DFT results

Task: estimate the GGA-PBEsol result for MnAlSbS [No. 160] (remark: not the ground state).
Answer: cell volume (hexagonal axes, Z = 3) 296.5 Å³